First-principles data

We ran r2SCAN shifted to the HSE06 gap on AcCuO₃Rb (C2/m, no. 12) and found that its calculated energy difference ΔE (absorption onset minus band gap) is 0.17 eV, its threshold energy for direct absorption of 10 per micrometer is 3.27 eV, its absorption coefficient at 589 nm from direct transitions is 0.00 per μm and its ideal solar cell efficiency η (thickness L = 0.5 μm, direct absorption) is 2.3 %.
When erniggliite (As₂S₆SnTl₂) is calculated with r2SCAN+rVV10 shifted to the HSE06 gap, the calculated energy difference ΔE (absorption onset minus band gap) is 0.25 eV, the threshold energy for direct absorption of 10 per micrometer is 2.38 eV, the absorption coefficient at 589 nm from direct transitions is 3.6 per μm and the ideal solar cell efficiency η (thickness L = 0.5 μm, direct absorption) is 21.2 %.
We ran r2SCAN+rVV10 shifted to the HSE06 gap on AlAt₄Au (I4̄, no. 82) and found that its calculated energy difference ΔE (absorption onset minus band gap) is 0.03 eV, its threshold energy for direct absorption of 10 per micrometer is 3.16 eV, its absorption coefficient at 589 nm from direct transitions is 0.00 per μm and its ideal solar cell efficiency η (thickness L = 0.5 μm, direct absorption) is 15.8 %.
When MgGa2I8 (C2/m) is calculated with r2SCAN shifted to the HSE06 gap + SOC, the calculated energy difference ΔE (absorption onset minus band gap) is 0.22 eV, the threshold energy for direct absorption of 10 per micrometer is 3.70 eV, the absorption coefficient at 589 nm from direct transitions is 0.00 per μm and the ideal solar cell efficiency η (thickness L = 0.5 μm, direct absorption) is 7.5 %.
When Li2PbGeSe2S2 (C2) is calculated with r2SCAN shifted to the HSE06 gap + SOC, the calculated energy difference ΔE (absorption onset minus band gap) is 0.20 eV, the threshold energy for direct absorption of 10 per micrometer is 2.59 eV, the absorption coefficient at 589 nm from direct transitions is 1.2 per μm and the ideal solar cell efficiency η (thickness L = 0.5 μm, direct absorption) is 18.5 %.
We ran r2SCAN shifted to the HSE06 gap on Y3OsO7 (C2221) and found that its calculated energy difference ΔE (absorption onset minus band gap) is 0.27 eV, its threshold energy for direct absorption of 10 per micrometer is 3.10 eV, its absorption coefficient at 589 nm from direct transitions is 0.00 per μm and its ideal solar cell efficiency η (thickness L = 0.5 μm, direct absorption) is 10.5 %.
When AgAuF₆Pt (P3̄1c, no. 163) is calculated with r2SCAN shifted to the HSE06 gap, the calculated energy difference ΔE (absorption onset minus band gap) is 0.39 eV, the threshold energy for direct absorption of 10 per micrometer is 3.17 eV, the absorption coefficient at 589 nm from direct transitions is 0.00 per μm and the ideal solar cell efficiency η (thickness L = 0.5 μm, direct absorption) is 3.6 %.
When LaNbRh2Sb2 (Pmn21) is calculated with r2SCAN shifted to the HSE06 gap, the calculated energy difference ΔE (absorption onset minus band gap) is 0.27 eV, the threshold energy for direct absorption of 10 per micrometer is 1.72 eV, the absorption coefficient at 589 nm from direct transitions is 38 per μm and the ideal solar cell efficiency η (thickness L = 0.5 μm, direct absorption) is 24.4 %.